Q: What does PBEsol give for monoclinic Zr₃Pt₂Si₄ in C2/m?
A: The conventional cell volume (18 atoms) is 296.1 Å³ and the volume per atom is 16.45 Å³.

Q: What does r2SCAN give for Y4NO3 in Pm-3m?
A: The conventional cell volume (8 atoms) is 111.8 Å³ and the volume per atom is 13.97 Å³.

Task: estimate the PBEsol result for trigonal Li₄S₃O in P3m1.
Answer: conventional cell volume (Z = 1) 111.6 Å³ and volume per atom 13.94 Å³

Task: estimate the r2SCAN+rVV10 result for trigonal CaHf₂N₃ in P3̄m1.
Answer: conventional cell volume 74.10 Å³, number of formula units Z 1 and volume per atom 12.35 Å³

Q: What does GFN1-xTB (tight binding) give for cubic Si₄Ge₃C in P4̄3m?
A: The conventional cell volume (8 atoms) is 155.9 Å³.

Task: estimate the revPBE result for cubic potassium niobate.
Answer: conventional cell volume 66.34 Å³, number of formula units Z 1 and volume per atom 13.27 Å³

Q: What does PET-OMat-S (machine-learned potential) give for Ta5VSi2 in P-4m2?
A: The conventional cell volume (8 atoms) is 130.3 Å³.

Task: estimate the HSE06 result for CsVCl6 in C2/m.
Answer: conventional cell volume (16 atoms) 535.0 Å³

Q: What does SevenNet-0 (machine-learned potential) give for orthorhombic KCNTe in Pbcm?
A: The conventional cell volume is 412.8 Å³, the number of formula units Z is 4 and the volume per atom is 25.80 Å³.

Q: What does PET-MAD-S 1.6 (machine-learned potential) give for tetragonal Mg₃Sc₄Hf in P4/mmm?
A: The conventional cell volume (Z = 1) is 188.8 Å³.

Task: estimate the PBE result for orthorhombic ZrVW in Cmcm.
Answer: conventional cell volume 422.6 Å³ and number of atoms in the cell 24

Task: estimate the r2SCAN+SOC result for orthorhombic Ir₂RhZn in Pmm2.
Answer: conventional cell volume 55.68 Å³ and number of atoms in the cell 4

Task: estimate the BEEF-vdW result for In2Ga2SSe3 in R3m.
Answer: conventional cell volume (hexagonal axes) 698.5 Å³ and number of formula units Z 3

Q: What does PBEsol give for tetragonal Sr₂SO in P4/mmm?
A: The conventional cell volume is 89.16 Å³ and the number of formula units Z is 1.

Task: estimate the r2SCAN result for trigonal PbSbAsO₆ in P312.
Answer: conventional cell volume 123.6 Å³ and number of atoms in the cell 9

Task: estimate the PET-MAD-S 1.6 (machine-learned potential) result for rhombohedral InGaO₃ in R32.
Answer: conventional cell volume (hexagonal axes, 30 atoms) 334.4 Å³

Task: estimate the r2SCAN result for rhombohedral Gd₁₅CuO₂₄ in R3̄.
Answer: conventional cell volume (hexagonal axes, Z = 3) 1843 Å³

Q: What does PBEsol give for rhombohedral ScAsO₃ in R3m?
A: The conventional cell volume (hexagonal axes) is 216.1 Å³ and the number of atoms in the cell is 15.

Task: estimate the PET-OMat-S (machine-learned potential) result for tetragonal RhPd in I4₁/amd.
Answer: conventional cell volume 116.9 Å³, number of atoms in the cell 8 and volume per atom 14.61 Å³

Task: estimate the r2SCAN result for cubic antimony arsenide in P2₁3.
Answer: conventional cell volume 235.0 Å³, number of atoms in the cell 8 and volume per atom 29.37 Å³

Task: estimate the r2SCAN result for rhombohedral CoCuSn₆ in R3̄.
Answer: conventional cell volume (hexagonal axes, Z = 3) 553.7 Å³

Task: estimate the PBE result for tetragonal MgIn₃ in I4/mmm.
Answer: conventional cell volume 203.7 Å³ and number of atoms in the cell 8

Task: estimate the PBEsol result for delafossite copper gallium oxide in R3̄m.
Answer: conventional cell volume (hexagonal axes, 12 atoms) 131.3 Å³ and volume per atom 10.94 Å³

Task: estimate the PBEsol result for diamond-cubic Ge in Fd-3m.
Answer: conventional cell volume 182.7 Å³ and number of atoms in the cell 8